- Nb5Al3B (P63/mcm): r2SCAN E<sub>hull</sub> 15 meV per atom, cohesive energy per atom 5.93 eV per atom, total DOS at the Fermi energy 0.40 per eV per atom, bare linear specific-heat coefficient γ<sub>b</sub> 8.55 mJ/(mol K²), density ρ 6.46 g/cm3
- Ba<sub>3</sub>Mg<sub>9</sub>Ag<sub>2</sub> (Immm, No. 71): r2SCAN E<sub>hull</sub> 95 meV per atom, cohesive energy per atom 1.99 eV per atom, total DOS at the Fermi energy 0.65 per eV per atom, bare linear specific-heat coefficient γ<sub>b</sub> 21.3 mJ/(mol K²), density ρ 3.37 g/cm3
- Ir<sub>3</sub>ZnAl<sub>2</sub> (P4/mmm, No. 123): r2SCAN E<sub>hull</sub> 0.0 meV per atom, cohesive energy per atom 5.83 eV per atom, total DOS at the Fermi energy 0.16 per eV per atom, bare linear specific-heat coefficient γ<sub>b</sub> 2.28 mJ/(mol K²), density ρ 14.35 g/cm3, SOC-corrected formation energy -0.794 eV per atom
- NiAs-type iron mononitride (FeN): r2SCAN E<sub>hull</sub> 172 meV per atom, cohesive energy per atom 4.70 eV per atom, total DOS at the Fermi energy 0.26 per eV per atom, bare linear specific-heat coefficient γ<sub>b</sub> 1.24 mJ/(mol K²), density ρ 6.69 g/cm3
- V<sub>6</sub>CoRh (Pm-3, No. 200): r2SCAN E<sub>hull</sub> 11 meV per atom, cohesive energy per atom 5.03 eV per atom, total DOS at the Fermi energy 0.57 per eV per atom, bare linear specific-heat coefficient γ<sub>b</sub> 10.64 mJ/(mol K²), density ρ 7.55 g/cm3
- Y<sub>5</sub>SeS<sub>5</sub> (C2/m, No. 12): r2SCAN E<sub>hull</sub> 33 meV per atom, cohesive energy per atom 5.74 eV per atom, total DOS at the Fermi energy 0.30 per eV per atom, bare linear specific-heat coefficient γ<sub>b</sub> 7.9 mJ/(mol K²), density ρ 4.40 g/cm3
- Ti<sub>4</sub>GeN<sub>2</sub>S (P-6m2, No. 187): r2SCAN E<sub>hull</sub> 41 meV per atom, cohesive energy per atom 5.91 eV per atom, total DOS at the Fermi energy 0.56 per eV per atom, bare linear specific-heat coefficient γ<sub>b</sub> 10.56 mJ/(mol K²), density ρ 5.39 g/cm3
- Ta<sub>32</sub>N<sub>3</sub> (P2/m, No. 10): r2SCAN E<sub>hull</sub> 17 meV per atom, cohesive energy per atom 7.94 eV per atom, total DOS at the Fermi energy 0.86 per eV per atom, bare linear specific-heat coefficient γ<sub>b</sub> 71.4 mJ/(mol K²), density ρ 16.31 g/cm3, SOC-corrected formation energy -0.260 eV per atom